[GGA-PBE] orthorhombic MoSb2 in Pnnm: volume of the conventional unit cell (Z = 2) = 143.7 Å³, volume per atom = 23.94 Å³
[revPBE] monoclinic Te in C2/m: volume of the conventional unit cell (6 atoms) = 202.9 Å³, volume per atom = 33.81 Å³
[r²SCAN+rVV10] tetragonal Bi2AgScNa2 in P-4m2: volume of the conventional unit cell = 172.9 Å³, number of atoms in the cell = 6
[r²SCAN] Na5InO4 in Pmmn: volume of the conventional unit cell (Z = 2) = 304.2 Å³
[rev-vdW-DF2] rhombohedral BiGeTe3 in R-3: volume of the conventional unit cell (hexagonal axes, 30 atoms) = 1010 Å³
[GGA-PBEsol] orthorhombic NbW2RuO8 in Cmmm: volume of the conventional unit cell = 263.2 Å³, number of formula units Z = 2, volume per atom = 10.97 Å³
[r²SCAN] NaCl-type CeS: volume of the conventional unit cell (Z = 4) = 195.9 Å³, volume per atom = 24.49 Å³
[GGA-PBE] tetragonal AgYTe2 in P-421m: volume of the conventional unit cell (Z = 2) = 239.7 Å³, volume per atom = 29.96 Å³
[rev-vdW-DF2] monoclinic NiPbI4 in C2/m: volume of the conventional unit cell (Z = 2) = 421.8 Å³
[r²SCAN] tetragonal HgPb6Te7 in I4/mmm: volume of the conventional unit cell (28 atoms) = 953.4 Å³
[GGA-PBEsol] trigonal CSi5 in P3m1: volume of the conventional unit cell = 99.35 Å³, number of atoms in the cell = 6, volume per atom = 16.56 Å³
[GFN1-xTB (tight binding)] orthorhombic GaAl2P3 in Cmc21: volume of the conventional unit cell = 522.0 Å³, number of atoms in the cell = 24
[HSE] orthorhombic V2CrCN2 in Fmmm (remark: doubtful): volume of the conventional unit cell = 211.3 Å³, number of atoms in the cell = 24, volume per atom = 8.805 Å³
[GGA-PBEsol] monoclinic TaLaO4 in P2/c: volume of the conventional unit cell = 162.8 Å³, number of formula units Z = 2
[HSE] monoclinic Sn2Cd2Mg2Se5S in Cm: volume of the conventional unit cell = 557.2 Å³, number of atoms in the cell = 24
[r²SCAN] strontiofluorite (SrF2): volume of the conventional unit cell = 194.2 Å³, number of atoms in the cell = 12